Crystal; Symmetry; Theory; Electrical resistivity due to phonon scattering at 300 K in the direction of highest conductivity, calculated with r²SCAN [uOhm cm]; Maximum-to-minimum directional resistivity ratio from the r²SCAN functional; Phonon-limited resistivity at 77 K from the Ziman formula (r2SCAN) [uOhm cm]; r2SCAN relative temperature coefficient of the electron-phonon resistivity, d(ln ρ)/dT, at 300 K [% per K]; Drude mean free time of electrons at 300 K from the r2SCAN functional [fs]; Drude plasma frequency calculated with r2SCAN [eV]
KNaTaWO6; R3m; r2SCAN; 18.05; 2.70; 1.51; 0.490; 19.6; 3.31